r²SCAN+rVV10 with HSE06 band edges gives a Ca_{Ag} center in CaAcAgTe₃ [P2₁/m, No. 11] (at the defect's most favorable μ limit) a formation energy with the Fermi level at midgap of 1.64 eV. r²SCAN+rVV10 with HSE06 band edges predicts that As on Te's site in CuGa2AsTe2 [I-4m2] (in the growth that favours it most) has a formation energy with the Fermi level at midgap of 0.20 eV.